DFT results

NiP2O6 (C2/c), (110) surface, ending in Ni over half a plane of Ni and O, from the bulk band edges by r2SCAN+U → E_vac − E_CBM 2.8 eV
intermetallic Ga3Bi5 (C2/m, No. 12) by r2SCAN+rVV10 → ρ_calc 8.84 g/cc, signed distance to the hull of all other phases (positive above) 16 meV per atom, cohesive energy per atom 2.71 eV per atom, density of states at the Fermi level 0.13 per eV per atom
Rb5InPb8 (R-3m), electrons by r2SCAN with spin–orbit coupling (remark: The undoped crystal's own electrons and holes change the coefficient by 10 μV/K or more up to 10¹⁹ per cm³ at 600 K and up to 10²⁰ at 900 K, and the second set's often at heavier doping and lower temperature too. Those values hang on the gap, and on giving electrons and holes the same relaxation time. r2SCAN usually makes a gap too narrow. HSE06 gives these bands a gap of 0.50 eV) → thermopower at 600 K for a doping level of 1e+18 cm⁻³ -93 μV/K, thermopower at 600 K for a doping level of 1e+19 cm⁻³ -345 μV/K, thermopower at 600 K for a doping level of 1e+20 cm⁻³ -236 μV/K, thermopower at 600 K for a doping level of 1e+21 cm⁻³ -58 μV/K
intermetallic Sr3Ga3Al8 (Immm, No. 71) by r²SCAN → absorption cross section per unit volume of a small sphere in water from 400 to 700 nm 11 μm²/μm³, absorption cross section per unit volume of a small sphere in water from 700 to 1350 nm 4.8 μm²/μm³
intermetallic Ti2Nb5 (I4/mmm, No. 139) by r²SCAN → average volume per atom 18 Å^3/atom
calcium ytterbium rhenium oxide Ca2YbReO6 (P2_1/c, No. 14) by r²SCAN → magnitude of the Yb spin magnetic moment with spin-orbit coupling 0.60 μB, magnitude of the Re spin magnetic moment with spin-orbit coupling 0.77 μB, spin contribution to the total magnetic moment with SOC 1.03 μB per formula unit
Cr3GeC (Cmcm, No. 63), (001) surface, terminated by CrGe over Cr and, on the other side, terminated by Cr over C by r²SCAN → surface energy γ̄ (mean of top and bottom surfaces) 1.83 J/m^2, half the trace of the mean surface stress tensor (tensile positive) 2.4 N/m
magnesium hafnium oxide MgHf2O5 (Cmcm, No. 63), on the lattice of MgNb2O5 by r²SCAN → mean distance to the closest neighbouring atom 2.004 angstrom, average distance from the Hf site to its 5 nearest neighbors 2.022 angstrom
yttrium rhodium silicide Y5Rh4Si10 (P4/mbm, No. 127) by r²SCAN → Drude plasma frequency 3.08 eV, Fermi velocity vF (rms) 4.08 ×10⁵ m/s, interconnect figure of merit ρλ 23.1 ×10⁻¹⁶ Ω m², smallest principal plasma frequency 2.08 eV, largest intraband plasma frequency 4.46 eV, ρλ along the most favorable axis 11.6 ×10⁻¹⁶ Ω m²
ordered SnS0.25Se0.5Te0.25 (P2/m, No. 10), on the lattice of Pb4SSe2Te by r²SCAN (remark: without LO-TO splitting) → ω_max(Γ) 140 1/cm
sodium gallium phosphide Na3GaP2 (Ibam, No. 72) by HSE06 → calculated Eg 1.8 eV
intermetallic Sr2PtAu3In4 (P-4m2, No. 115) by r²SCAN → ρ_calc 9.56 g/cc
lithium nickel boride LiNi2B2 (P4/mbm, No. 127) by PBEsol → bulk modulus K 211 GPa
intermetallic IrRhCoCu (P3m1, No. 156), (11-20) surface, 4.0 Å film by optB88-vdW → WF 4.2 eV
intermetallic LaMg9Zn3 (C2/m, No. 12) by r²SCAN → La 5d orbital occupancy per atom 3.4, La 5d-band center vs. EF (occupied states) -1.36 eV, La 4f orbital occupancy per atom 0.1, La 4f-band center vs. EF (occupied states) -0.97 eV, Zn 3d orbital occupancy per atom 10, Zn 3d-band center vs. EF (occupied states) -7.46 eV
Y4CuAl12 (Im-3m) by r²SCAN → modulus of elasticity in shear 61.4 GPa, Young's modulus 148 GPa, Poisson's ratio (μ) 0.20, ρ_calc 3.88 g/cc, bulk modulus 83.3 GPa, universal anisotropy index A^U 0.00